Computed values

Within r2SCAN+rVV10, BaHfZnAs3 (P2_1/m) is found to have an energy above the ground-state hull of 65 meV per atom, an atomisation energy per atom of 4.23 eV atom⁻¹, a DOS at E_F of 0.38 per eV per atom, a Sommerfeld constant without mass enhancement of 5.40 mJ/(mol K²), a mass density of 6.76 g/cm^3 and a DFT+SOC formation energy of -0.938 eV atom⁻¹. MgNi6Ge6 (P6/mmm) was studied in r2SCAN, where its energy above the ground-state hull equals 74 meV per atom, its atomisation energy per atom equals 4.28 eV atom⁻¹, its DOS at E_F equals 0.54 per eV per atom, its Sommerfeld constant without mass enhancement equals 16.6 mJ/(mol K²) and its mass density equals 7.86 g/cm^3. Mg2CuGaTe4 (I-42m) was studied in PBEsol, where its lowest optical phonon frequency at Γ (imaginary shown as negative) equals 50.47 cm⁻¹, its isotropically averaged linear thermal expansion coefficient (TEC) at 300 K equals 5.927 10⁻⁶/K, its average Grüneisen parameter at 300 K equals 0.603, its heat capacity C_p at 300 K equals 190.40 J/(mol K) and its entropy at 298.15 K equals 320.64 J/(mol K). CaLa12Ni6 (Im-3) was studied in r2SCAN+DMFT at 600 K with a fixed double counting, where its minimum of the magnetic-ion character at the VBM and at the CBM (DMFT, 0 if gapless or if the gap is set by a wide band) equals 0.00 % and its electronic heat capacity coefficient by DMFT equals 59.7 mJ/(mol K²). Within r2SCAN, MnRhIr2 (I-4m2) is found to have an energy above the ground-state hull of 6 meV per atom, an atomisation energy per atom of 5.97 eV atom⁻¹, a DOS at E_F of 0.90 per eV per atom, a Sommerfeld constant without mass enhancement of 8.52 mJ/(mol K²), a mass density of 16.23 g/cm^3 and a DFT+SOC formation energy of -0.252 eV atom⁻¹. Within PBEsol+DMFT, TaIrCo4 (F-43m) is found to have a Sommerfeld coefficient of 76.74 mJ/(mol K²). Within r2SCAN, RbAuF4 (I4/mcm) is found to have a molar heat capacity at constant volume at 50 K of 52.8 J/(mol K), a molar heat capacity at constant volume at 100 K of 84.6 J/(mol K), a molar heat capacity at constant volume at 200 K of 114.6 J/(mol K), a molar heat capacity at constant volume at 298 K of 129.0 J/(mol K), a molar heat capacity at constant volume at 600 K of 143.4 J/(mol K) and a molar heat capacity at constant volume at 1000 K of 147.6 J/(mol K). amorphous 48Ta2O5–14.6Al2O3–29.3ZrO2–8.1BaO (mol%) was studied in r2SCAN+rVV10 (remark: a learned potential made the glass), where its phonon entropy S_ph (T = 300 K) equals 2.36 k_B per atom and its ZPVE equals 73.1 meV per atom. Within r2SCAN, HoCu4In (F-43m) is found to have an energy above the ground-state hull of 0.0 meV per atom, a DOS at E_F of 0.05 per eV per atom, a Sommerfeld constant without mass enhancement of 0.72 mJ/(mol K²) and a mass density of 9.72 g/cm^3. Sc4P3Se (Cmmm) was studied in r2SCAN, where its energy above the ground-state hull equals 8 meV per atom, its atomisation energy per atom equals 5.39 eV atom⁻¹, its DOS at E_F equals 0.22 per eV per atom, its Sommerfeld constant without mass enhancement equals 4.24 mJ/(mol K²) and its mass density equals 3.82 g/cm^3. Within PET-MAD, harmonic, on a structure that the potential relaxed and DFT didn't, Mg3Cd2O5 (P2_1/m) is found to have a MLIP ratio of the top to the bottom of the first phonon gap (1 if gapless) of 1, a ZPE (MLIP) of 61.0 meV per atom and a harmonic lattice entropy at 298 K from ML force field phonons of 200 J/(mol K). MnFeNi2B4 (Imm2) was studied in r2SCAN, harmonic, where its DFT (r2SCAN) vibrational entropy at T = 298 K equals 124.8 J/(mol K), its largest vibrational wavenumber at the Brillouin-zone centre (r2SCAN, LO shift omitted) equals 804 cm⁻¹, its most negative vibrational frequency with the r2SCAN meta-GGA (0 if all frequencies are real) equals 0 cm⁻¹, its frequency of the lowest-lying optic mode at the Brillouin-zone centre (r²SCAN, imaginary taken as negative) equals 174 cm⁻¹, its mean vibrational frequency from the r²SCAN functional equals 405 cm⁻¹ and its r2SCAN-calculated energy of zero-point motion equals 75.3 meV per atom.